DFT-r2SCAN run on Y3Mg3Pt2Ga [P-62m, #189] finished: wavelength of the reflectance dip = 400 nm, reflectance at the dip minimum = 47 %
DFT-r2SCAN run on hollandite KIr4O8 [I4/m, #87] finished: wavelength of the reflectance dip = 570 nm, reflectance at the dip minimum = 13 %
DFT-r2SCAN run on Ti2CTe [P63/mmc, #194] finished: wavelength of the reflectance dip = 400 nm, reflectance at the dip minimum = 37 %
DFT-r2SCAN run on Ti2Co2CuAl5 [P4/mbm, #127] finished: wavelength of the reflectance dip = 510 nm, reflectance at the dip minimum = 49 %
r2SCAN+rVV10 run on Ca2LaSb2 [P-3m1, #164] finished: wavelength of the reflectance dip = 460 nm, reflectance at the dip minimum = 30 %
DFT-r2SCAN run on Ti2CoIr2AuAl2 [P-4m2, #115] finished: wavelength of the reflectance dip = 530 nm, reflectance at the dip minimum = 43 %
DFT-r2SCAN run on Tb3CuAl3Ge2 [P-62m] finished: wavelength of the reflectance dip = 530 nm, reflectance at the dip minimum = 50 %
DFT-r2SCAN run on Fe3Rh [P4/mmm, #123] finished: wavelength of the reflectance dip = 660 nm, reflectance at the dip minimum = 54 %
DFT-r2SCAN run on Cu6InAl [Pmm2, #25] finished: wavelength of the reflectance dip = 460 nm, reflectance at the dip minimum = 31 %
DFT-r2SCAN run on Heusler Ni2TaAl finished: wavelength of the reflectance dip = 720 nm, reflectance at the dip minimum = 37 %
DFT-r2SCAN run on Sr4Ca3Sn3N2 [Cmmm, #65] finished: wavelength of the reflectance dip = 690 nm, reflectance at the dip minimum = 36 %
DFT-r2SCAN run on HfTiMoAl [F-43m, #216] finished: wavelength of the reflectance dip = 550 nm, reflectance at the dip minimum = 49 %
DFT-r2SCAN run on MgTiRhZn [F-43m, #216] finished: wavelength of the reflectance dip = 390 nm, reflectance at the dip minimum = 43 %